La3Mn3Sb4 [Fdd2, #43]; DFT-PBE; total magnetic moment: 0.00 μB per formula unit
Co5Pd [P4/mmm, #123]; DFT-PBEsol; total spin moment: 8.51 μB/formula unit
RbZn2(BO3)Br2 [R32, #155]; hybrid DFT (HSE06); total magnetic moment: 0.00 μB/formula unit
Fe2NiGa [F-43m, #216]; r2SCAN-L; magnetic moment: 4.98 μB per formula unit
monoclinic gadolinium oxide [C2/m, #12]; DFT-PBEsol (remark: other calculations of this phase find no net moment); total spin moment: 14.0 μB per formula unit
Ni2SbTe [P-6m2, #187]; DFT (r2SCAN); magnetic moment per formula unit: 0.00 μB
Li2ZnGeS4 [I-4]; DFT (r2SCAN); magnetic moment: 0.00 μB/formula unit
NdPt2O4 [P42/mmc, #131]; r2SCAN+rVV10 (remark: 4f moments left out); net moment: 0.00 μB/formula unit
Ti3AlN [Cmcm, #63]; DFT (r2SCAN); total magnetic moment per formula unit: 0.00 μB
TiV2GeB4 [P-6m2, #187]; DFT (r2SCAN); net moment: 0.00 μB/formula unit
CoRuAg16 [C2/m, #12]; hybrid DFT (HSE06) (remark: another spin order may be lower); net magnetic moment: 3.72 μB per formula unit
NH4In2I3 [Cmm2]; r2SCAN+rVV10; total magnetic moment per formula unit: 0.00 μB
Y2H3S [P4/nmm, #129]; r2SCAN+rVV10; total spin moment: 0.22 μB/formula unit
Ca2MnFeSi2 [P-4m2, #115]; DFT-PBEsol (remark: another spin order may be lower); net magnetic moment per formula unit: 3.07 μB
InNb3S6 [P6322, #182]; DFT (r2SCAN); magnetic moment: 0.00 μB per formula unit
PdGa2 [Fm-3m, #225]; DFT (r2SCAN); total magnetic moment per formula unit: 0.00 μB
TiVRu2 [Fm-3m, #225]; DFT (r2SCAN); total magnetic moment: 0.00 μB/formula unit
stannite-type copper zinc germanium sulfide; hybrid DFT (HSE06); total magnetic moment: 0.00 μB/formula unit
RuCo7 [P-6m2, #187]; DFT-PBEsol (remark: another spin order may be lower); magnetic moment: 9.57 μB/formula unit
FeCo2PdNi4 [P-4m2, #115]; DFT (LDA) (remark: another spin order may be lower); net moment: 8.81 μB/formula unit
HgZn7(O2)8 [R-3, #148]; r2SCANh; magnetic moment: 0.00 μB/formula unit
ScRhGe2 [Pbam]; DFT (r2SCAN); net moment: 0.00 μB per formula unit
CoNi6Sb [P4/mmm]; DFT (r2SCAN) (remark: other calculations of this phase find no net moment); net magnetic moment: 4.74 μB per formula unit
LiGdAg15Al7B8O32 [P1, #1]; DFT (r2SCAN) (remark: the magnetic order is undecided); net moment: 7.00 μB/formula unit
selenium tetrabromide [I4/mmm, #139]; r2SCAN+D4; total magnetic moment: 0.00 μB/formula unit
SrBiNbO5 [Cm, #8]; DFT (r2SCAN); net moment per formula unit: 0.00 μB
PrRhSi [P4/nmm, #129]; DFT (r2SCAN) (remark: 4f moments left out); total magnetic moment: 0.00 μB per formula unit
Ce2RhIr3Si4 [P-4m2, #115]; DFT (r2SCAN); net moment per formula unit: 0.00 μB
CsSb2BSe5 [P-1, #2]; r2SCAN+rVV10; magnetic moment: 0.00 μB/formula unit
Li6BeO4 [P42/nmc, #137]; DFT (r2SCAN); total magnetic moment: 0.00 μB/formula unit
CsCuS [Cmcm, #63]; r2SCAN+rVV10; net magnetic moment: 0.00 μB per formula unit
Ge2Bi5 [Pmna, #53]; r2SCAN+rVV10; magnetic moment: 0.00 μB per formula unit